Computed values

Compound & Symmetry & Theory & Result \\
\hline
tetragonal MgAg$_{2}$SiTe$_{4}$ & I$\bar{4}$2m & PET-OMAD-S (machine-learned potential) & volume of the unit cell 489.5 Å³; number of formula units Z 2 \\
AgCuZnSiTe4 & Pc & HSE06 & volume of the unit cell (16 atoms) 455.7 Å³ \\
La$_6$FeRu intermetallic & P2$_1$/m, no. 11 & r²SCAN & unit cell volume 493.1 Å³; number of atoms in the cell 16 \\
rubidium technetium fluoride (Rb$_2$TcF$_6$) & P$\bar{3}$m1, no. 164 & PBEsol & conventional cell volume 145.2 Å³; number of atoms in the cell 9; volume per atom 16.13 Å³ \\
Ru$_5$CoNi$_2$ intermetallic & I4/mmm, no. 139 & PBEsol & cell volume (16 atoms) 196.9 Å³ \\
Ge$_6$SSe$_2$Te$_3$ & C2/m, no. 12 & PBEsol & unit cell volume (24 atoms) 554.6 Å³ \\
RhPS & Pmn21 & PET-MAD-S 1.6 (machine-learned potential) & unit cell volume 93.61 Å³; number of atoms in the cell 6 \\
lithium lutetium oxide (LiLuO$_2$) & C2/c, no. 15 & r²SCAN & unit cell volume (32 atoms) 380.8 Å³ \\